{"formula": "InSb2S4Cl", "sg": "C2/m", "case": "(10-1) surface, top layer SCl, then Sb", "xc": "r2SCAN+rVV10", "work of cleavage [meV Å⁻²]": 28.7, "direction-averaged surface stress (tensile positive) [N/m]": -0.1}
{"formula": "AgSbO(SeO3)2", "sg": "Cmcm", "case": "(100) surface, ending in Se over O", "xc": "r2SCAN+rVV10", "work of cleavage [meV Å⁻²]": 39.8, "direction-averaged surface stress (tensile positive) [N/m]": 0.3}
{"formula": "KC6O3NH2Cl2", "sg": "P-1", "case": "(001) surface, top layer Cl, then H", "xc": "r2SCAN+rVV10", "work of cleavage [meV Å⁻²]": 12.8, "direction-averaged surface stress (tensile positive) [N/m]": 0.0}
{"formula": "ErHCl", "sg": "R-3m", "case": "(0001) surface, top layer Cl, then Er", "xc": "r2SCAN+rVV10", "work of cleavage [meV Å⁻²]": 15.4, "direction-averaged surface stress (tensile positive) [N/m]": 0.0}
{"formula": "AgBSe2", "sg": "P-1", "case": "(001) surface, top layer Se, then Se and B", "xc": "r2SCAN+rVV10", "work of cleavage [meV Å⁻²]": 13.7, "direction-averaged surface stress (tensile positive) [N/m]": 0.1}
{"formula": "LiBH4·H2O", "sg": "P21/c", "case": "(100) surface, ending in H over H and H", "xc": "r2SCAN+rVV10", "work of cleavage [meV Å⁻²]": 19.9, "direction-averaged surface stress (tensile positive) [N/m]": 0.1}